Simulation summary

r2SCAN run on GaRuO4 (space group P21/c) finished: isochoric heat capacity (50 K) = 9.6 J/(mol K), isochoric heat capacity (100 K) = 37.2 J/(mol K), isochoric heat capacity (200 K) = 83.4 J/(mol K), isochoric heat capacity (298 K) = 109.8 J/(mol K), isochoric heat capacity (600 K) = 137.4 J/(mol K), isochoric heat capacity (1000 K) = 144.6 J/(mol K)